First-principles data

Calculations on SmPd2Al3 in P6/mmm with DFT-r2SCAN yield a superconducting energy gap in the absence of 4f moments of 0.065 meV, a London penetration length excluding 4f moments of 43 nm, a SC coherence length (4f electrons treated as nonmagnetic) of 1600 nm, a renormalized Sommerfeld coefficient γ0(1 + λep) of 7.9 mJ/(K² mol of formula units), a spin-summed Fermi-level DOS of 0.39 per eV per atom and an ωp of 5.5 eV.